Computed values

formula & space group & method & result \\
\hline
In2AgNa3 & Fd-3m, cubic & r2SCAN & Drude plasma energy ħΩ_p 2.50 eV; Fermi velocity v_F (rms) 3.82 ×10⁵ m/s; ρ_0λ product 33.7 ×10⁻¹⁶ Ω m² \\
ZnRuNiZr & Pmmm, orthorhombic & r2SCAN & Drude plasma energy ħΩ_p 2.97 eV; Fermi velocity v_F (rms) 5.19 ×10⁵ m/s; ρ_0λ product 30.5 ×10⁻¹⁶ Ω m²; lowest plasma frequency ω_p 2.77 eV; max. plasma freq. 3.29 eV; product of resistivity and electron mean free path along the most favourable axis 23.2 ×10⁻¹⁶ Ω m² \\